DFT results

Compound, Space group, Case, Method, Remark, Formation energy with Fermi level in mid gap [eV]
post-perovskite MgGeO₃, -, "F substitutional on O, growth environment most conducive to this defect, lattice site 4c (0, 0.92, 0.25)", r²SCAN with HSE06 band edges, further charges may be stable, 0.06
HgZn₂S₃, No. 43, "S antisite on the Hg site, Δμ at the growth limit of lowest defect ΔH_f", r²SCAN with HSE06 band edges, further charges may be stable, 1.90
spinel Y₂MgSe₄, -, "Y antisite on the Mg site, Δμ at the growth limit of lowest defect ΔH_f", r²SCAN+rVV10 with HSE06 band edges, -, -0.25
SiO₂, No. 20, "N substitutional on O, 4b position, fractional coordinates 0, 0.15, 0.25, optimal growth conditions for forming the defect", r²SCAN with HSE06 band edges, -, 2.58
Ba3TiS5, I4/mcm, "Nb on Ti's site, in the growth that favours it most", r²SCAN+rVV10 with HSE06 band edges, further charges may be stable, 0.28
zinc-blende GaP, -, "native P interstitial, Δμ at the growth limit of lowest defect ΔH_f", r²SCAN with HSE06 band edges, -, 3.88
Mg₂CdZnS₄, No. 121, "Mg antisite on the Zn site, Δμ at the growth limit of lowest defect ΔH_f", r²SCAN with HSE06 band edges, -, 0.00
LaZnSbO, P4/nmm, "Te on Sb's site, in the growth that favours it most", r²SCAN with HSE06 band edges, -, 0.68